## H3 N7 O2 Si7 [P1, #1]
r²SCAN results
density: 2.27 g/cm³
cohesive energy: 5.45 eV/atom

## hafnium(III) chloride [P6̄2m, #189]
r2SCAN+rVV10 results
density: 4.59 g/cm³